1. rhombohedral Y3Bi5Se12 in R3m: r2SCAN+rVV10, harmonic band-edge frequency ratio f_upper/f_lower of the first phononic bandgap calculated with r2SCAN (1 if no gap exists) 1, zero-point energy EZP from r2SCAN phonons 21.7 meV/atom, S_vib(298 K, r2SCAN) 850 J/(mol K), Cv (r2SCAN, harmonic, T = 298 K) 484 J/(mol K)
2. rock-salt yttrium monoselenide (YSe) in Fm-3m: PET-OMAD-S (machine-learned potential) directionally averaged linear coefficient of thermal expansion (CTE) at room temperature 9.133 ppm/°C, Grüneisen coefficient at a temperature of 300 K 1.226, isobaric heat capacity Cp at room temperature 48.22 J/(mol K), 298.15 K entropy 73.90 J/(mol K)
3. orthorhombic ordered Hf0.5Zr0.5 in Pmma: PET-OMAD, quasi-harmonic to first order, at constant pressure (on a structure that the potential relaxed and DFT didn't) Cp at room temperature (MLIP) 24.5 J/(mol K)
4. tetragonal BaMg2As2 in I4/mmm, element: Ba: a learned potential, harmonic, at constant volume, on a structure that the potential relaxed and DFT didn't MLIP harmonic CV(298 K) 116.5 J/(mol K)
5. Ra2SrBr6 in Immm: PBEsol, harmonic, at constant volume vibrational heat capacity at 298 K from PBEsol harmonic phonon calculations 221.4 J/(mol K)
6. cubic SrHg in Pm-3m: PET-OMAD-S (machine-learned potential) directionally averaged linear coefficient of thermal expansion (CTE) at room temperature 25.01 ppm/°C, Grüneisen coefficient at a temperature of 300 K 1.728, isobaric heat capacity Cp at room temperature 51.24 J/(mol K), 298.15 K entropy 108.54 J/(mol K)
7. rhombohedral Li2HfWO6 in R3: a learned potential, harmonic, on a structure that the potential relaxed and DFT didn't MLIP ratio of the top to the bottom of the first phonon gap (1 if gapless) 1.06, MLIP zero-point energy E_ZPE 70.2 meV/atom, vibrational entropy at 298 K from a machine-learning potential 182 J/(mol K)
8. rhombohedral niobium diboride (NbB2) in R-3m: PBEsol, quasi-harmonic to first order, at constant pressure molar heat capacity Cp at room temperature using the PBEsol functional 48.3 J/(mol K) [experiment: NbB2 (P6/mmm): heat capacity 49.41 J/(mol K) (298.16 K)]
9. monoclinic TlScAlF7 in Pm, element: Tl: PBEsol, harmonic, at constant volume vibrational heat capacity at 298 K from PBEsol harmonic phonon calculations 207 J/(mol K)
10. rhombohedral KPd3TlS2 in R-3m: PET-OMAD, quasi-harmonic to first order, at constant pressure (on a structure that the potential relaxed and DFT didn't) Cp at room temperature (MLIP) 169.4 J/(mol K)
11. C15 CaAl2 in Fd-3m: DFT (PBEsol) minimum optical phonon frequency ω_min at the Γ point (imaginary modes negative) 184.1 1/cm, directionally averaged linear coefficient of thermal expansion (CTE) at room temperature 15.78 ppm/°C, Grüneisen coefficient at a temperature of 300 K 1.524, isobaric heat capacity Cp at room temperature 71.73 J/(mol K), 298.15 K entropy 85.26 J/(mol K) [experiment: standard entropy 85.4 J/(mol K) (298 K)]
12. cubic AcRu4P12 in Im-3: PBEsol, quasi-harmonic to first order, at constant pressure, with the electrons' part, if any molar heat capacity Cp at room temperature using the PBEsol functional 364 J/(mol K)